According to MACE-MPA-0+D3(BJ) (machine-learned potential), layered perovskite potassium tetrafluoromanganate(II) has a volume of the unit cell of 239.1 Å³ and a number of formula units Z of 2. At the r²SCAN level, monoclinic Y4Ge5Si2 (P2/m) shows a unit cell volume (11 atoms) of 229.4 Å³ and a volume per atom of 20.85 Å³. According to PBE, BaSrZr2O6 (I-42m) (remark: doubtful) has a unit-cell volume of 292.9 Å³, a number of formula units Z of 2 and a volume per atom of 14.65 Å³. According to PBEsol, cubic Tl13Sr3 (Im-3m) has a unit cell volume of 925.4 Å³, a number of formula units Z of 2 and a volume per atom of 28.92 Å³. According to PET-OMAD-S+D3(BJ) (machine-learned potential), indium antimonide has a volume of the conventional unit cell (8 atoms) of 266.7 Å³ and a volume per atom of 33.34 Å³. According to rev-vdW-DF2, hexagonal GST-147 (P-3m1) has a volume of the unit cell (12 atoms) of 379.7 Å³ and a volume per atom of 31.65 Å³. At the PET-OMat-S (machine-learned potential) level, tetragonal Mg2RbKP2 (P4mm) shows a unit cell volume (6 atoms) of 159.0 Å³ and a volume per atom of 26.50 Å³. According to r²SCAN, CuGe2O5 (P1) has a volume of the unit cell (Z = 10) of 775.2 Å³ and a volume per atom of 9.690 Å³.